Computed values

Rb3Cd2MnF9 (P-3m1) by r2SCAN+U => volume of the unit cell (15 atoms) 247.7 Å³
KNaCu2O4 (Cmcm, No. 63) by r2SCAN+rVV10 => volume of the unit cell 420.8 Å³, number of atoms in the cell 32
BiSbPo (P3m1, No. 156) by r2SCAN+rVV10 => volume of the unit cell (9 atoms) 310.6 Å³
gallium tantalate (GaTaO4) (Pnc2, No. 30) by MACE-MPA-0 (machine-learned potential) => volume of the unit cell 132.1 Å³, number of atoms in the cell 12, volume per atom 11.01 Å³
Ag3Cu (Pmm2, No. 25) by r2SCAN+D4 => volume of the unit cell 62.97 Å³, number of atoms in the cell 4
Co2IrAl3 (P-3m1, No. 164) by PBEsol => volume of the unit cell (Z = 1) 72.44 Å³, volume per atom 12.07 Å³
MgAl2Se4 (I-42m, No. 121) by r2SCAN => volume of the unit cell 353.1 Å³, number of formula units Z 2, volume per atom 25.22 Å³
Mg3HfNi4 (P4/mmm, No. 123) by PBEsol => volume of the unit cell 114.5 Å³, number of formula units Z 1, volume per atom 14.32 Å³
SrPtBe (P6_3/mmc, No. 194) by r2SCAN => volume of the unit cell 125.9 Å³, number of atoms in the cell 6
Li2Cd3GeTe4S2 (P1, No. 1) by r2SCAN => volume of the unit cell 340.8 Å³, number of formula units Z 1
MgBeS2 (I-42d, No. 122) by r2SCAN+rVV10 => volume of the unit cell 288.3 Å³, number of formula units Z 4, volume per atom 18.02 Å³
FePdNi3 (P-1, No. 2) by EAM (force field) => volume of the unit cell 119.6 Å³, number of formula units Z 2, volume per atom 11.96 Å³
Zr2O (P-3m1) by LDA => volume of the unit cell 45.86 Å³, number of atoms in the cell 3
Hf3Si3N8 (Pm, No. 6) by MACE-MPA-0 (machine-learned potential) => volume of the unit cell (Z = 1) 184.2 Å³, volume per atom 13.15 Å³
PbSrHfSnO6 (P4/mmm, No. 123) by MACE-MPA-0 (machine-learned potential) => volume of the unit cell 281.5 Å³, number of formula units Z 2
Hf2ZrRu3Co3Al3 (Imm2, No. 44) by PBEsol => volume of the unit cell 339.9 Å³, number of atoms in the cell 24
Pd3CoPtNi7 (Pmm2, No. 25) by PET-OMat-S (machine-learned potential) => volume of the unit cell (Z = 1) 149.4 Å³, volume per atom 12.45 Å³
ruthenium tetroxide (RuO4) (C2/c, No. 15) by r2SCAN+D3(BJ) => volume of the unit cell 291.0 Å³, number of atoms in the cell 20
TaPt2 (P-3m1, No. 164) by r2SCAN => volume of the unit cell (Z = 1) 48.15 Å³, volume per atom 16.05 Å³
Cu2Al3 (P-3m1) by rVV10 => volume of the unit cell 75.90 Å³, number of atoms in the cell 5
TlZr2CSe2 (P-3m1, No. 164) by r2SCAN => volume of the unit cell (6 atoms) 124.4 Å³
Sc2TaC2 (C2/c, No. 15) by r2SCAN => volume of the unit cell 291.2 Å³, number of atoms in the cell 20, volume per atom 14.56 Å³
chromium diarsenide (CrAs2) (Pa-3, No. 205) by PET-OMat-S (machine-learned potential) => volume of the unit cell (Z = 4) 228.5 Å³
BaGeTeO6 (P312) by r2SCAN => volume of the unit cell (9 atoms) 132.2 Å³